First-principles data

marcasite-type ruthenium diphosphide (space group Pnnm) was studied in DD-RSH-CAM with spin-orbit coupling, where its calculated DD-RSH-CAM minimum direct gap minus fundamental gap equals 0.77 eV.